* rhombohedral AgBiSe2 (R-3m): r2SCAN energy separation ΔE to the next valence band 0.49 eV
* CdTl₂Br₂Cl₂ (#40): r2SCAN+rVV10 energy separation ΔE to the next valence band 0.15 eV
* Ga₂CaO₄ (#227): r2SCAN energy separation ΔE to the next valence band 0.00 eV
* GeRuTe (#14): r2SCAN energy separation ΔE to the next valence band 0.00 eV
* Au₂MgF₁₂ (#15): r2SCAN energy separation ΔE to the next valence band 0.00 eV
* marrite (PbAgAsS₃): r2SCAN energy separation ΔE to the next valence band 0.00 eV
* Cs3CaGe2Cl9 (P-3m1): r2SCAN+rVV10 energy separation ΔE to the next valence band 1.89 eV
* GaNaSiF₆ (#149): r2SCAN energy separation ΔE to the next valence band 1.95 eV
* TaTl₃Se₃S (#160): r2SCAN+rVV10 energy separation ΔE to the next valence band 0.24 eV
* PbAg₄Cl₆ (#8): r2SCAN+rVV10 energy separation ΔE to the next valence band 0.03 eV
* RaAg2GeS4 (I-42m): r2SCAN energy separation ΔE to the next valence band 1.17 eV
* As2S3 (Pnma): r2SCAN+rVV10 energy separation ΔE to the next valence band 0.00 eV
* Cu₂ErDyO₂Se₂ (#99): r2SCAN energy separation ΔE to the next valence band 0.00 eV
* InSrNaCl₆ (#163): r2SCAN+rVV10 energy separation ΔE to the next valence band 0.00 eV
* Y₂BaO₄ (#227): r2SCAN energy separation ΔE to the next valence band 0.00 eV
* GaCa₂NaF₈ (#65): r2SCAN energy separation ΔE to the next valence band 0.00 eV
* MgLiPSe₄ (#82): r2SCAN+rVV10 energy separation ΔE to the next valence band 0.32 eV
* K₃HBrCl (#11): r2SCAN+rVV10 energy separation ΔE to the next valence band 0.00 eV
* Pb₃RbCl₇ (#12): r2SCAN+rVV10 energy separation ΔE to the next valence band 0.04 eV
* Cs3SmEr2Se6 (C2/m): r2SCAN+rVV10 energy separation ΔE to the next valence band 0.00 eV
* C₆H₂F₄ (#14): r2SCAN+rVV10 energy separation ΔE to the next valence band 0.00 eV
* BiLaNa₂Se₄ (#10): r2SCAN+rVV10 energy separation ΔE to the next valence band 0.54 eV
* Na2BaSi2O6 (P21): r2SCAN energy separation ΔE to the next valence band 0.02 eV
* CoAs₂ (#61): r2SCAN energy separation ΔE to the next valence band 0.10 eV